DFT results

Within SevenNet-0 (machine-learned potential), rutile VO2 in P42/mnm (remark: doubtful: it relaxed to a cell whose proportions differ from the given one's by over 8%) is found to have a cell volume of 61.88 Å³ and a number of atoms in the cell of 6.

Within DFT-r2SCAN, Ni3In2Sb in P6/mmm is found to have a cell volume (Z = 4) of 409.0 Å³ and a volume per atom of 17.04 Å³.

Within r2SCAN+rVV10, Pb₂ScPaS₆ in R3 is found to have a cell volume (hexagonal axes, 30 atoms) of 759.9 Å³ and a volume per atom of 25.33 Å³.

Within CHGNet 0.3.0 (machine-learned potential), Mn₄ZnO₈ in C2/m is found to have a cell volume of 309.3 Å³ and a number of atoms in the cell of 26.

Within DFT-PBEsol, V₂Pd₅Au in I4/mmm (remark: not the ground state) is found to have a cell volume (Z = 2) of 232.0 Å³.

HgHfPd in P4/nmm was studied in DFT-HSE06, where its cell volume equals 116.2 Å³ and its number of formula units Z equals 2.

Zn₂PF in P6̄m2 was studied in DFT (LDA), where its cell volume (4 atoms) equals 63.20 Å³.

VW₄Mo₄ in Fmmm was studied in DFT-r2SCAN, where its cell volume equals 557.3 Å³ and its number of atoms in the cell equals 36.

GeBiSbTe₄ in Cm was studied in rev-vdW-DF2, where its cell volume equals 909.6 Å³ and its number of atoms in the cell equals 28.

Within DFT-r2SCAN, Ba₃In₄O₉ in R3̄ is found to have a cell volume (hexagonal axes) of 740.7 Å³, a number of atoms in the cell of 48 and a volume per atom of 15.43 Å³.

Li₂TiO₃ in C2/c was studied in r2SCAN+U, where its cell volume (24 atoms) equals 206.9 Å³ and its volume per atom equals 8.620 Å³.

MnVPt₆Ni in Fmm2 was studied in DFT-PBEsol, where its cell volume equals 503.2 Å³, its number of formula units Z equals 4 and its volume per atom equals 13.98 Å³.